{"compound": "AlB2-type VB2", "space_group": "P6/mmm", "method": "r²SCAN", "unit-cell volume (3 atoms) [Å³]": 23.26, "volume per atom [Å³]": 7.752}
{"compound": "TiMoCN", "space_group": "P-3m1", "method": "PET-MAD-S 1.6 (machine-learned potential)", "unit-cell volume (8 atoms) [Å³]": 81.98}
{"compound": "strontium palladium titanium oxide Sr16PdTi7O32", "space_group": "P4/mmm", "method": "r2SCANh", "unit-cell volume (Z = 1) [Å³]": 755.4}
{"compound": "MnFe6Al5", "space_group": "Cmmm", "method": "r²SCAN", "unit-cell volume (24 atoms) [Å³]": 301.9}
{"compound": "Ca2BeH2F4", "space_group": "I-42m", "method": "r2SCAN+rVV10", "unit-cell volume (18 atoms) [Å³]": 234.0}
{"compound": "lead lanthanum tantalum oxide Pb2LaTaO6", "space_group": "R-3", "method": "MACE-MPA-0+D3(BJ) (machine-learned potential)", "unit-cell volume (hexagonal axes, Z = 3) [Å³]": 468.5}
{"compound": "niobium ruthenium oxide NbRuO4", "space_group": "Cmmm", "method": "PET-MAD-S 1.6 (machine-learned potential)", "unit-cell volume [Å³]": 133.6, "number of atoms in the cell": 12}
{"compound": "SrAl2O4", "space_group": "P21", "method": "GGA-PBEsol", "unit-cell volume [Å³]": 382.8, "number of formula units Z": 4}